Pb$_{3}$Bi$_{2}$Te$_{2}$Se$_{4}$ (#166) by r²SCAN with spin–orbit coupling => spin-splitting energy ΔE (VB) 0.00 meV, k-linear spin-splitting coefficient of the valence band 0.00 eV Å, magnitude of the conduction-band spin splitting 0.00 meV, CB spin-splitting coefficient α 0.00 eV Å
CaB$_{2}$S$_{4}$ (#9) by r²SCAN with spin–orbit coupling => spin-splitting energy ΔE (VB) 0.00 meV, magnitude of the conduction-band spin splitting 2 meV
C$_{16}$H$_{8}$F$_{6}$O$_{6}$S$_{2}$ (#2) by r²SCAN with spin–orbit coupling => spin-splitting energy ΔE (VB) 0.00 meV, k-linear spin-splitting coefficient of the valence band 0.00 eV Å, magnitude of the conduction-band spin splitting 0.00 meV, CB spin-splitting coefficient α 0.00 eV Å
CH$_{5}$ClNO$_{3}$PZn (#14) by r²SCAN with spin–orbit coupling => spin-splitting energy ΔE (VB) 0.00 meV, k-linear spin-splitting coefficient of the valence band 0.00 eV Å, magnitude of the conduction-band spin splitting 0.00 meV, CB spin-splitting coefficient α 0.00 eV Å
SrHfO$_{3}$ (#148) by r²SCAN with spin–orbit coupling => spin-splitting energy ΔE (VB) 0.00 meV, k-linear spin-splitting coefficient of the valence band 0.00 eV Å, magnitude of the conduction-band spin splitting 0.00 meV, CB spin-splitting coefficient α 0.00 eV Å
Pb$_{5}$SnSe$_{6}$ (#12) by r²SCAN with spin–orbit coupling => spin-splitting energy ΔE (VB) 0.00 meV, k-linear spin-splitting coefficient of the valence band 0.00 eV Å, magnitude of the conduction-band spin splitting 0.00 meV, CB spin-splitting coefficient α 0.00 eV Å
C$_{12}$H$_{25}$NO$_{5}$ (#1) by r²SCAN with spin–orbit coupling => spin-splitting energy ΔE (VB) 0.00 meV, magnitude of the conduction-band spin splitting 0.00 meV
KBS$_{2}$O$_{8}$ (#130) by r²SCAN with spin–orbit coupling => spin-splitting energy ΔE (VB) 0.00 meV, k-linear spin-splitting coefficient of the valence band 0.00 eV Å, magnitude of the conduction-band spin splitting 0.00 meV, CB spin-splitting coefficient α 0.00 eV Å
Cs$_{2}$KAl$_{3}$F$_{12}$ (#166) by r²SCAN with spin–orbit coupling => spin-splitting energy ΔE (VB) 0.00 meV, k-linear spin-splitting coefficient of the valence band 0.00 eV Å, magnitude of the conduction-band spin splitting 0.00 meV, CB spin-splitting coefficient α 0.00 eV Å
K2MgZnF6 (P4/mmm) by r²SCAN with spin–orbit coupling => spin-splitting energy ΔE (VB) 0.00 meV, k-linear spin-splitting coefficient of the valence band 0.00 eV Å, magnitude of the conduction-band spin splitting 0.00 meV, CB spin-splitting coefficient α 0.00 eV Å
C12H11Br4NO2 (P21) by r²SCAN with spin–orbit coupling => spin-splitting energy ΔE (VB) 25 meV, magnitude of the conduction-band spin splitting 2 meV
Mg$_{3}$Zr$_{2}$TiN$_{6}$ (#12) by r²SCAN with spin–orbit coupling => spin-splitting energy ΔE (VB) 0.00 meV, k-linear spin-splitting coefficient of the valence band 0.00 eV Å, magnitude of the conduction-band spin splitting 0.00 meV, CB spin-splitting coefficient α 0.00 eV Å
NaSrAsO$_{4}$ (#62) by r²SCAN with spin–orbit coupling => spin-splitting energy ΔE (VB) 0.00 meV, k-linear spin-splitting coefficient of the valence band 0.00 eV Å, magnitude of the conduction-band spin splitting 0.00 meV, CB spin-splitting coefficient α 0.00 eV Å
C$_{14}$H$_{12}$BrClN$_{2}$O$_{4}$ (#4) by r²SCAN with spin–orbit coupling => spin-splitting energy ΔE (VB) 21 meV, k-linear spin-splitting coefficient of the valence band 0.20 eV Å, magnitude of the conduction-band spin splitting 0.00 meV
K₂RbBr₃ (P-3m1, #164) by r²SCAN with spin–orbit coupling => spin-splitting energy ΔE (VB) 0.00 meV, k-linear spin-splitting coefficient of the valence band 0.00 eV Å, magnitude of the conduction-band spin splitting 0.00 meV, CB spin-splitting coefficient α 0.00 eV Å
La$_{2}$MoO$_{6}$ (#142) by r²SCAN with spin–orbit coupling => spin-splitting energy ΔE (VB) 0.00 meV, k-linear spin-splitting coefficient of the valence band 0.00 eV Å, magnitude of the conduction-band spin splitting 0.00 meV, CB spin-splitting coefficient α 0.00 eV Å